Computed values

At the r2SCAN+U level, CrPaOsO6 (space group P-31c) shows an average QTAIM charge of Cr of 1.83 e, an average QTAIM charge of Pa of 2.93 e, an average QTAIM charge of Os of 2.11 e and an average QTAIM charge of O of -1.14 e.

At the G0W0 with spin-orbit coupling level, CdHfO3 (space group Pnma) shows a computed bandgap energy of 4.28 eV.

At the DFT-r2SCAN level, Ni3PtCu3 (space group P63/m) shows a magnetic moment at the Ni site of 0.68 Bohr magnetons and a magnetic moment at the Pt site of 0.30 Bohr magnetons.

At the DFT-r2SCAN level, La3Mg5 (space group Im-3m) shows an average QTAIM charge of La of 0.50 e and an average QTAIM charge of Mg of -0.30 e.

According to DFT-r2SCAN, the iron copper antimonide FeCuSb (space group P4/nmm, no. 129) has a Fe 3d projected DOS at the Fermi level (states/eV per Fe atom) of 0.52, a Cu 3d projected DOS at the Fermi level (states/eV per Cu atom) of 0.13, a Sb 5s projected DOS at the Fermi level (states/eV per Sb atom) of 0.041 and a Sb 5p projected DOS at the Fermi level (states/eV per Sb atom) of 0.34.

At the r2SCAN+rVV10 level, a film of Zn3P2 (100) on MoO3 (100) shows a work of separation per unit area of 0.696 J m-2, a shortest interatomic distance across the interface of 1.96 Å and an interfacial dipole of -1.48 eV.

At the DFT-r2SCAN level, Ti3Fe2Ru (space group P4/mmm) shows an imaginary part of the interband dielectric function at 3 eV of 29 and an imaginary part of the interband dielectric function at 5 eV of 13.

According to DFT-r2SCAN, BaPtCuGa intermetallic (space group R3m, no. 160) has a color coordinate L* of 77, an a* of 2, a CIELAB b* of 6 and a C*_ab of 7.

At the DFT-r2SCAN level, Er2Pd2Pb (space group P4/mbm) shows a resistivity × MFP, worst axis of 18.8 ×10⁻¹⁶ Ω m².

According to DFT-r2SCAN, Ca2Ta2O7 (space group P21) has a density of 6.55 g/cm3, a signed distance to the hull of all other phases (positive above) of -9 meV atom⁻¹ and a cohesive energy of the solid of 6.96 eV/atom.

At the DFT-r2SCAN level, Mg2HfSn (space group P4/mmm) shows a C11 of 139 GPa, a C12 of 60.9 GPa, a C13 of 39.3 GPa, a C33 of 132 GPa, a C44 of 55.6 GPa and a C66 of 60.1 GPa.

At the r2SCAN+rVV10 level, a film of hexagonal BN (0001) on FeF2 (110) shows a work of separation per unit area of 0.32 J m-2, a shortest interatomic distance across the interface of 2.52 Å and an interfacial dipole of -0.29 eV.

According to rVV10, WOBr3 (space group C2/m, no. 12) (+2% uniaxial strain along [100], other dimensions held) has a DOS near E_F (about ±0.2 eV) of 0.981 states/eV per atom.

According to DFT-r2SCAN, Mg4AuBi intermetallic (space group P4/mmm, no. 123) has an unscreened Drude ħω_p of 4.70 eV, a lowest principal unscreened plasma frequency of 4.65 eV, a first (lowest) plasmon energy of 10.88 eV, an α_s (opaque sample) of 47 %, a visible light transmission (VLT) through a 10 nm film of 34 % and an energy width ΔE of the hyperbolic window of 0.00 eV.

According to DFT-r2SCAN, the (201) surface of Sc2MgGa2 (space group P4/mbm) (ending in Ga over Sc) has a half the trace of the surface stress tensor (tensile positive) of 0.8 N/m.

According to PET-OMAD-S (machine-learned potential), the lanthanum palladium silicide LaPd2Si (space group R-3m, no. 166) has a Voigt–Reuss–Hill shear modulus of 21.14 GPa, a polycrystalline Young's modulus (Hill) of 59.17 GPa, an elastic stiffness constant C11 of 155.3 GPa, an elastic stiffness constant C12 of 81.81 GPa, an elastic stiffness constant C13 of 73.75 GPa and an elastic stiffness constant C33 of 124.1 GPa.